DFT results

Within r²SCAN+rVV10, C₁₄H₁₀BrF₃O₄ (P1̄, no. 2) is found to have a conventional cell volume of 657.9 Å³ and a number of atoms in the cell of 64. CdHf₁₅Si₁₆ (Cm, no. 8) was studied in r²SCAN, where its conventional cell volume (Z = 2) equals 1091 Å³. Mn₆MoTi₅ (Immm, no. 71) was studied in PET-OMat-S (machine-learned potential), where its conventional cell volume (24 atoms) equals 317.1 Å³ and its volume per atom equals 13.21 Å³. Within PBEsol, strontium metatantalate (C2/m, no. 12) is found to have a conventional cell volume (18 atoms) of 262.2 Å³.